First-principles data

| formula | space group | theory | result |
|---|---|---|---|
| CoF3 | C2 | r2SCAN+U | C11 68.1 GPa; C12 -19.1 GPa; C13 36.6 GPa; C22 75.9 GPa; C23 40.6 GPa; C33 184 GPa |
| Ag4CaSi2 | Cmmm | r²SCAN | C11 134 GPa; C12 77.0 GPa; C13 43.1 GPa; C22 126 GPa; C23 80.5 GPa; C33 134 GPa |
| PtI3 | C2/c | r2SCAN+rVV10 | C11 29.1 GPa; C12 11.5 GPa; C13 13.9 GPa; C22 39.5 GPa; C23 18.0 GPa; C33 56.6 GPa |
| Au3Ba2P | Pmm2 | r²SCAN | C44 22.9 GPa; C55 18.1 GPa; C66 23.1 GPa |
| ordered PdGe0.25Si0.75 | Pm | r²SCAN | C46 -0.4 GPa |
| Ho2(C2O4)(HPO3)2·4H2O | P-1 | r²SCAN | C11 124 GPa; C12 29.0 GPa; C13 28.9 GPa; C22 130 GPa; C23 32.9 GPa; C33 79.4 GPa |
| CdK2MgSb2 | P-4m2 | r2SCAN+rVV10 | C11 61.3 GPa; C12 9.1 GPa; C13 15.6 GPa; C33 42.3 GPa; C44 11.3 GPa; C66 19.3 GPa |
| Ag2F6GaPd | P-1 | r²SCAN | C24 -8.4 GPa; C25 -15.7 GPa; C26 2.8 GPa; C34 -3.5 GPa; C35 5.6 GPa; C36 3.6 GPa |
| AgO3Rh | Pmma | r²SCAN | C11 298 GPa; C12 86.5 GPa; C13 129 GPa; C22 252 GPa; C23 115 GPa; C33 240 GPa |
| La4Mg3Sn | R-3m | r²SCAN | C11 75.7 GPa; C12 24.4 GPa; C13 14.8 GPa; C33 84.9 GPa; C44 17.3 GPa; C14 -12.1 GPa |
| Ag2Se3Si | Cc | r2SCAN+rVV10 | C46 -3.3 GPa |
| La3Ag2Al9 | Immm | r²SCAN | C11 148 GPa; C12 51.3 GPa; C13 40.8 GPa; C22 114 GPa; C23 58.2 GPa; C33 128 GPa |
| AuGeSb | C2 | r2SCAN+rVV10 | C44 59.8 GPa; C55 48.1 GPa; C66 16.9 GPa; C15 -18.7 GPa; C25 -10.1 GPa; C35 -48.9 GPa |
| ZnAlF5·2H2O | Imma | r²SCAN | C11 171 GPa; C12 60.5 GPa; C13 55.2 GPa; C22 107 GPa; C23 51.9 GPa; C33 88.1 GPa |
| Sr2CaIrO6 | P21/c | r²SCAN | C46 5.1 GPa |
| Ba2Hf3S8 | C2/m | r2SCAN+rVV10 | C11 83.1 GPa; C12 28.0 GPa; C13 45.4 GPa; C22 83.9 GPa; C23 47.8 GPa; C33 95.1 GPa |